{"formula": "titanium(III) phosphate (TiPO₄)", "sg": "Cmcm", "xc": "SevenNet-0 (machine-learned potential)", "remark": "doubtful: it relaxed to a cell whose proportions differ from the given one's by over 8%", "unit-cell volume [Å³]": 275.9, "number of formula units Z": 4}
{"formula": "La5C", "sg": "R-3m", "xc": "rVV10", "unit-cell volume (hexagonal axes) [Å³]": 591.3, "number of formula units Z": 3}
{"formula": "AgCl₆Cs₂Ga", "sg": "Fm3̄m", "xc": "HSE06 hybrid DFT", "unit-cell volume (Z = 4) [Å³]": 1114, "volume per atom [Å³]": 27.86}
{"formula": "nickel nitride (Ni₃N)", "sg": "Cmmm", "xc": "r2SCAN meta-GGA", "unit-cell volume [Å³]": 157.0, "number of atoms in the cell": 16, "volume per atom [Å³]": 9.810}
{"formula": "In3SbSe3Te3", "sg": "Pm", "xc": "PBE+D3(BJ)", "unit-cell volume [Å³]": 278.1, "number of formula units Z": 1, "volume per atom [Å³]": 27.81}
{"formula": "ordered In₀.₈₇₅Al₀.₁₂₅Sb", "sg": "Pmm2", "xc": "PET-OMAD-S (machine-learned potential)", "unit-cell volume (16 atoms) [Å³]": 418.8, "volume per atom [Å³]": 26.17}
{"formula": "BrCTa₄", "sg": "P4mm", "xc": "DFT (PBE)", "unit-cell volume (Z = 1) [Å³]": 103.9, "volume per atom [Å³]": 17.32}
{"formula": "HfSiW", "sg": "Pnma", "xc": "HISS", "unit-cell volume [Å³]": 195.4, "number of atoms in the cell": 12, "volume per atom [Å³]": 16.28}
{"formula": "Mg3Zn2Se5", "sg": "I-4m2", "xc": "DFT (PBEsol)", "unit-cell volume [Å³]": 491.3, "number of formula units Z": 2}
{"formula": "NbRuNiCu", "sg": "Pmmm", "xc": "SCAN", "unit-cell volume (4 atoms) [Å³]": 52.27}
{"formula": "HfTiSe4", "sg": "P-1", "xc": "rVV10", "unit-cell volume [Å³]": 289.6, "number of formula units Z": 2}
{"formula": "Ni15Cu4Ga", "sg": "P4/mmm", "xc": "r2SCAN meta-GGA", "unit-cell volume [Å³]": 215.4, "number of formula units Z": 1}